Calculated properties

Q: What does r2SCAN+D3(BJ) give for monoclinic InSbF6 (space group C2/m)?
A: The calculated lowest direct band-gap energy E_dir is 3.900 eV.

Task: estimate the AM05 result for PbSbO2I (space group P21/m).
Answer: electron effective mass 0.63 mₑ